Computed values

Crystal  Symmetry  System  Method  Remark  Result
cubic Fe$_2$CrAl  Fm$\bar{3}$m  -  r2SCAN  -  optical dielectric constant (real part, 633 nm) 1.5; imaginary relative permittivity (2nk) at 633 nm 26
monoclinic Ag$_5$AlF$_8$  C2/m  -  LDA  doubtful: it includes the strain energy of another functional's geometry  ΔH$_f$ -1.71 eV/atom
Rb2KVS4  Pmmn  -  r²SCAN+rVV10  -  density-of-states mass of conduction electrons 1.8 m0; effective conduction band density of states (300 K) 5.9e+19 cm⁻³; spacing of the two lowest CBs 0.12 eV; effective hole mass 1.3 m0; m$_{dh}$* 2.4 m0; valence-band effective DOS at 300 K 9.3e+19 cm⁻³
tetragonal Nb$_9$VO$_{25}$  I$\bar{4}$  vacant oxygen site (Va$_{\mathrm{O}}$), Wyckoff site 8g, x = 0.18, y = 0.78, z = 0.01  HSE06  further charges may be stable; By its imaginary polar vibration the perfect crystal would distort at 0 K, and these numbers are for the undistorted form  (+2/+1) level relative to the valence band maximum 3.51 eV; (+2/+1) level's depth below the conduction band minimum 0.00 eV; (+1/0) level relative to the valence band maximum 3.51 eV; (+1/0) level's depth below the conduction band minimum 0.00 eV
cubic Cs$_2$KFeF$_6$  Fm$\bar{3}$m  -  HSE06  -  high-frequency dielectric constant ε$_∞$ 2.25; index of refraction (n) 1.50; birefringence 0.000; below-gap reflectance 0.040; electronic part of the polarisability (α$_{el}$) 13.0 Å³ per formula unit
monoclinic Mg$_2$Pb$_5$S$_5$Se$_2$  Cm  -  GW (G0W0 from PBEsol)  -  calculated band gap E$_g$ 0.88 eV
orthorhombic LaSi$_3$Ge$_2$  Imm2  -  SOGGA11  -  density of states within about 0.4 eV of the Fermi energy 0.434 states/eV per atom
orthorhombic calcium zirconate  -  -  SCAN  -  single-crystal elastic constant C33 283 GPa; single-crystal elastic constant C44 85.6 GPa; single-crystal elastic constant C66 96.1 GPa